Simulation summary

r2SCAN+rVV10 predicts that GaAl2Te3 (C2/m) has a hole density-of-states effective mass of 1.4 mₑ, an effective density of states in the valence band at 300 K of 4.1e+19 cm^-3 and a splitting of the top two valence bands of 0.04 eV.
r2SCAN+rVV10 gives triclinic Ni2P2Se3S3 (P1, no. 1) a hole density-of-states effective mass of 4.2 mₑ, an effective density of states in the valence band at 300 K of 2.2e+20 cm^-3 and an energy separation to the next valence band of the same spin of 0.07 eV.
r2SCAN+rVV10 gives monoclinic Al(HPO4)(H2PO4)·H2O (P2_1/c, no. 14) a hole density-of-states effective mass of 13 mₑ, an effective density of states in the valence band at 300 K of 1.2e+21 cm^-3 and a splitting of the top two valence bands of 0.00 eV.
r2SCAN+rVV10 gives orthorhombic Bi2Te3 (Fmm2, no. 42) a hole density-of-states effective mass of 0.47 mₑ, an effective density of states in the valence band at 300 K of 8.2e+18 cm^-3 and a splitting of the top two valence bands of 0.61 eV.
r2SCAN+rVV10 predicts that orthorhombic KH2SI (Pmma, no. 51) has a hole density-of-states effective mass of 3.7 mₑ, an effective density of states in the valence band at 300 K of 1.8e+20 cm^-3 and a splitting of the top two valence bands of 0.00 eV.
r2SCAN+rVV10 predicts that orthorhombic ThAgLiSe3 (Cmcm, no. 63) has a hole density-of-states effective mass of 1.2 mₑ, an effective density of states in the valence band at 300 K of 3.3e+19 cm^-3 and a splitting of the top two valence bands of 0.14 eV.
r2SCAN+rVV10 gives triclinic Sc2Se5O13 (P-1, no. 2) a hole density-of-states effective mass of 3.2 mₑ, an effective density of states in the valence band at 300 K of 1.4e+20 cm^-3 and a splitting of the top two valence bands of 0.15 eV.